Computed values

* Cs2HgBr4 [Pnma]: r2SCAN density 4.46 g/cm³, energy above competing phases -1 meV/atom, cohesive energy 2.46 eV/atom
* melt-quenched amorphous Nb$_{0.47}$Ti$_{0.47}$Si$_{0.06}$O$_{x}$: r2SCAN+rVV10 (remark: a learned potential made the glass) Cahill-Pohl minimum thermal conductivity at 300 K 0.97 W/(m K), Cahill-Pohl minimum thermal conductivity at high temperature 1.1 W/(m K), longitudinal speed of sound 5.17 km/s, transverse speed of sound 2.82 km/s
* Sr2MnCrO6 [P4/mmm]: r2SCAN+U energy of formation -2.57 eV/atom
* Fe6Ga2N [P4/mmm], +2.4% biaxial strain in the (001) plane: HSE06 net moment 1.72 μB/atom
* Li4MnAlO6 [C2]: r2SCAN+U volume 8.1 Å³/atom
* Co$_{2}$NiPd [#129]: HSE06 calculated band gap 0.00 eV
* melt-quenched amorphous Zn$_{0.53}$Al$_{0.24}$In$_{0.23}$O$_{x}$: r2SCAN+rVV10 (remark: a learned potential made the glass) Cahill-Pohl minimum thermal conductivity at 300 K 0.99 W/(m K), Cahill-Pohl minimum thermal conductivity at high temperature 1.1 W/(m K), longitudinal speed of sound 5.32 km/s, transverse speed of sound 2.71 km/s
* melt-quenched amorphous hafnium silicon titanium zirconium oxide (Si/(Hf+Si+Ti+Zr) = 0.24, Ti/(Hf+Si+Ti+Zr) = 0.11, Zr/(Hf+Si+Ti+Zr) = 0.11): r2SCAN+rVV10 (remark: a learned potential made the glass) harmonic heat capacity (100 K) 0.140 J/(g K), harmonic heat capacity (150 K) 0.214 J/(g K), harmonic heat capacity (200 K) 0.273 J/(g K), harmonic heat capacity (250 K) 0.319 J/(g K), harmonic heat capacity (300 K) 0.354 J/(g K), harmonic heat capacity (400 K) 0.401 J/(g K)
* LiRhF4 [Cmmm]: LDA lowest optical phonon at the zone centre (negative if imaginary) 11.23 cm⁻¹
* Au$_{2}$SCl$_{2}$ [#2]: r2SCAN+rVV10 hole density of states mass 1.1 m_e, effective density of valence states at 300 K 2.7e+19 per cm³, distance to the next valence band 0.02 eV
* NdOBr [#129]: r2SCAN electronic permittivity 4.07, ionic permittivity 7.70, refractive index 2.02, birefringence 0.131, reflectance below the gap 0.114, electronic polarisability 7.96 Å³ per formula unit
* K$_{2}$ZrO$_{3}$ [#65]: HSE06 energy of formation -2.38 eV/atom
* Mg$_{2}$Rh$_{5}$AlB$_{2}$ [#127]: r2SCAN resistivity times mean free path along worst axis 26.8 ×10⁻¹⁶ Ω m²
* SrMgIrGe2 [I-4m2]: r2SCAN resistivity times mean free path along worst axis 21.2 ×10⁻¹⁶ Ω m²
* β-Ga$_{2}$O$_{3}$(100)/MgY interface: r2SCAN with HSE06 band edges (remark: this method failed its lab check) electron barrier 0.09 eV, hole barrier 4.10 eV
* Pb$_{3}$O$_{4}$ [#135]: r2SCAN hole mass (in the ab plane) 1.8 m_e, hole mass (along c) 1.5 m_e
* Sr3Ti2MoO9 [C2/m]: r2SCAN+U bulk over shear modulus 1.84, longitudinal sound speed 7.68 km/s, transverse sound speed 4.31 km/s, mean sound speed 4.79 km/s, Debye temperature 618 K, minimum lattice thermal conductivity 1.7 W/(m K)
* Hf$_{2}$As$_{4}$O$_{13}$ [#4]: r2SCAN depth of the self-trapped electron's level 2.97 eV
* Er$_{2}$CdS$_{4}$ [#227], on the r2SCAN structure: PBE0 (remark: 4f levels left out) calculated band gap 2.78 eV; vs measured: band gap = 1.8 eV (spinel)
* Ag$_{2}$In$_{2}$SiS$_{6}$ [#9], (11-1) face: r2SCAN+rVV10 surface energy 0.53 J/m2
* Sc$_{2}$Pd$_{2}$AgAu [#38]: LDA calculated band gap 0.00 eV
* NiCu$_{2}$ [#63]: HSE06 volume 11.4 Å³/atom
* PtRhNiAl3 [P4mm], -1.2% uniaxial strain along [110]: r2SCAN density of states within about 0.2 eV of the Fermi level 0.317 states/eV per atom, energy relative to the unstrained cell 0.974 meV/atom, uniaxial stress, positive in tension -1.945 GPa
* Ir$_{5}$Sn$_{7}$ [#107], at 600 K: r2SCAN (remark: metallic, and in good metals electrons carry most of the heat; by r2SCAN, their part is 12 W/(m K) at 300 K; the lattice part leaves out scattering by electrons, so may be too high) lattice thermal conductivity within one 100 nm grain (a) 1.2 W/(m K), lattice thermal conductivity within one 100 nm grain (b) 1.2 W/(m K), lattice thermal conductivity within one 100 nm grain (c) 1.0 W/(m K)